DFT results

crystal; symmetry; functional; cell volume per atom [Å³/atom]
NbNiGe2; No. 129; r²SCAN; 14.8